DFT results

Calculations on FrAsSe3 (100) in P21 (4.9 Å thick film) with GGA-PBEsol yield a valence band maximum below the vacuum level of 4.25 eV. With HSE06, we obtain for ordered Cd0.25Zn0.75Te (11-20) in R3m (10.9 Å thick film) a valence band maximum below the vacuum level of 5.72 eV. With r²SCAN, we obtain for the (001) surface of CaSc2O4 in Pnma a valence band maximum below the vacuum level of 5.98 eV. Calculations on Ca2LaRuO6 (010) in Pc (outermost layer O, subsurface O and CaO, from the bulk band edges) with r²SCAN yield a valence band maximum below the vacuum level of 5.55 eV. Calculations on MnAlF5 (001) in Cmcm (outermost layer half a layer of Mn, subsurface 2 F, from the bulk band edges) with r2SCAN+U yield a valence band maximum below the vacuum level of 7.59 eV. Calculations on Rb2TeO2F4 (110) in C2/m (5.2 Å thick film) with GGA-PBEsol yield a valence band maximum below the vacuum level of 5.55 eV. Calculations on LaCu7O12 (100) in Im-3 (outermost layer 2 O, subsurface 2 O and 4 Cu, from the bulk band edges) with r²SCAN yield a valence band maximum below the vacuum level of 6.83 eV. With HSE06, we obtain for the (010) surface of InGa2Sb3 in Cc (ending in InGaSb over Sb, from the bulk band edges) a valence band maximum below the vacuum level of 4.77 eV. With HSE06, we obtain for LaSbO4 (11-2) in P21/c (outermost layer half a layer of O, subsurface O, 2 O, half a layer of O and Sb2O, from the bulk band edges) a valence band maximum below the vacuum level of 7.94 eV. With r2SCAN+U, we obtain for Ba2NbWO6 (110) in Fm-3m (outermost layer half a layer of O, subsurface Ba2NbWO2, from the bulk band edges) a valence band maximum below the vacuum level of 4.06 eV. Calculations on the (010) surface of AgGaS2 in Pna21 (ending in S over AgGa, from the bulk band edges) with r²SCAN yield a valence band maximum below the vacuum level of 6.16 eV. With r²SCAN, we obtain for the (010) surface of CaAl2O4 in P21/m (7.5 Å film) a valence band maximum below the vacuum level of 5.59 eV. With r²SCAN, we obtain for PdPtSe2 (121) in P42/m a valence band maximum below the vacuum level of 5.49 eV. Calculations on an ultrathin sheet of Hf2ZrSnS8 in Pm (1-layer) with r2SCAN+rVV10 yield a valence band maximum below the vacuum level of 6.84 eV. With r²SCAN, we obtain for BiAl2S4 (100) in P4/nnc (outermost layer 2 S, subsurface BiAl2, from the bulk band edges) a valence band maximum below the vacuum level of 6.89 eV. Calculations on ScHfO3F (100) in P21/c with r2SCAN+rVV10 yield a valence band maximum below the vacuum level of 7.13 eV. Calculations on AsTeSe (11-2) in C2/m (outermost layer AsTeSe, subsurface AsTeSe, from the bulk band edges) with r2SCAN+rVV10 yield a valence band maximum below the vacuum level of 4.86 eV. Calculations on Rb2Zn3SiP4 (010) in C222 with r2SCAN+rVV10 yield a valence band maximum below the vacuum level of 1.69 eV. With r2SCAN+U, we obtain for NiF3 (10-11) in R-3 (outermost layer half a layer of Ni, subsurface F, from the bulk band edges) (remark: The electron affinity lies outside the usual range, so it may be wrong) a valence band maximum below the vacuum level of 10.73 eV. With HSE06, we obtain for BaP2O6 (100) in P21/c (outermost layer O, subsurface O and Ba, from the bulk band edges) a valence band maximum below the vacuum level of 8.16 eV. With r2SCAN+rVV10, we obtain for CrPSe3S (11-1) in C2/m (outermost layer Se, subsurface Se, P and Cr, from the bulk band edges) a valence band maximum below the vacuum level of 5.85 eV. With r2SCAN+rVV10, we obtain for the (311) surface of Sr8N4S in F-43m (ending in half a plane of Sr over N, 2 Sr, Sr and Sr, from the bulk band edges) a valence band maximum below the vacuum level of 2.50 eV. Calculations on ordered MgTe0.5Se0.5 (110) in I-42d (outermost layer Mg, subsurface TeSe, from the bulk band edges) with HSE06 yield a valence band maximum below the vacuum level of 6.46 eV. With HSE06, we obtain for the (102) surface of LaAs2 in P21/c (ending in LaAs2 over LaAs2, from the bulk band edges) a valence band maximum below the vacuum level of 3.62 eV.